First-principles data

[r²SCAN+rVV10] La5Ge2Te2 in Cmce, no. 64: worst-axis resistivity scaling figure of merit ρ0 × λ = 42.3 ×10⁻¹⁶ Ω m²
[DFT (r2SCAN)] TmRh2Si2 in I4/mmm: worst-axis resistivity scaling figure of merit ρ0 × λ = 18.8 ×10⁻¹⁶ Ω m²
[DFT (r2SCAN)] Rh3AgIn4 in R-3m, no. 166: worst-axis resistivity scaling figure of merit ρ0 × λ = 38.5 ×10⁻¹⁶ Ω m²
[r²SCAN+rVV10] La6TeSe3S2 in C2/m, no. 12: worst-axis resistivity scaling figure of merit ρ0 × λ = 23.2 ×10⁻¹⁶ Ω m²
[DFT (r2SCAN)] Na6BaHg2 in P4/mmm, no. 123: worst-axis resistivity scaling figure of merit ρ0 × λ = 23.5 ×10⁻¹⁶ Ω m²
[DFT (r2SCAN)] Y4AuSeS2 in P2/m, no. 10: worst-axis resistivity scaling figure of merit ρ0 × λ = 25.6 ×10⁻¹⁶ Ω m²
[DFT (r2SCAN)] FeRhSn4 in I422, no. 97: worst-axis resistivity scaling figure of merit ρ0 × λ = 21.2 ×10⁻¹⁶ Ω m²
[DFT (r2SCAN)] ZrOsP in Pnma, no. 62: worst-axis resistivity scaling figure of merit ρ0 × λ = 23.4 ×10⁻¹⁶ Ω m²
[DFT (r2SCAN)] LaScFe2Ge2C in Cm, no. 8: worst-axis resistivity scaling figure of merit ρ0 × λ = 98.1 ×10⁻¹⁶ Ω m²
[DFT (r2SCAN)] CaLaRhGa in Amm2, no. 38: worst-axis resistivity scaling figure of merit ρ0 × λ = 29.5 ×10⁻¹⁶ Ω m²
[DFT (r2SCAN)] CoCuSb2 in P-3m1, no. 164: worst-axis resistivity scaling figure of merit ρ0 × λ = 15.7 ×10⁻¹⁶ Ω m², spin polarization of the current = 13 %
[r²SCAN+rVV10] Y6Rh2Te3S in C2/m: worst-axis resistivity scaling figure of merit ρ0 × λ = 35.5 ×10⁻¹⁶ Ω m²
[DFT (r2SCAN)] HfZr2Pd2 in P4/mbm, no. 127: worst-axis resistivity scaling figure of merit ρ0 × λ = 22.9 ×10⁻¹⁶ Ω m²
[DFT (r2SCAN)] Y6Ir5Pd in Immm: worst-axis resistivity scaling figure of merit ρ0 × λ = 27.4 ×10⁻¹⁶ Ω m²
[DFT (r2SCAN)] ScTa2C2 in C2/c, no. 15: worst-axis resistivity scaling figure of merit ρ0 × λ = 27.7 ×10⁻¹⁶ Ω m²
[DFT (r2SCAN)] CaPd2F11 in I4/mcm, no. 140: worst-axis resistivity scaling figure of merit ρ0 × λ = 123 ×10⁻¹⁶ Ω m², spin polarization of the current = -99 %
[DFT (r2SCAN)] Pr3Au6Sn5 in Pmmn, no. 59: worst-axis resistivity scaling figure of merit ρ0 × λ = 42.1 ×10⁻¹⁶ Ω m²
[DFT (r2SCAN)] ordered Ti3In0.5Ga0.5 in P-6m2, no. 187: worst-axis resistivity scaling figure of merit ρ0 × λ = 40.5 ×10⁻¹⁶ Ω m², spin polarization of the current = 6 %
[DFT (r2SCAN)] ScZrCu10 in Pmmm, no. 47: worst-axis resistivity scaling figure of merit ρ0 × λ = 13.9 ×10⁻¹⁶ Ω m²
[DFT (r2SCAN)] Zr4NiSi in P4/mcc, no. 124: worst-axis resistivity scaling figure of merit ρ0 × λ = 33.3 ×10⁻¹⁶ Ω m²
[DFT (r2SCAN)] Ca2RuGe2 in C2/m, no. 12: worst-axis resistivity scaling figure of merit ρ0 × λ = 40.0 ×10⁻¹⁶ Ω m²
[DFT (r2SCAN)] Cu2VTe3 in C2/m: worst-axis resistivity scaling figure of merit ρ0 × λ = 89.3 ×10⁻¹⁶ Ω m², spin polarization of the current = -13 %
[DFT (r2SCAN)] Ba2PdPt in P21/m, no. 11: worst-axis resistivity scaling figure of merit ρ0 × λ = 140 ×10⁻¹⁶ Ω m²
[DFT (r2SCAN)] La6Rh3Pd in P21/m, no. 11: worst-axis resistivity scaling figure of merit ρ0 × λ = 37.8 ×10⁻¹⁶ Ω m²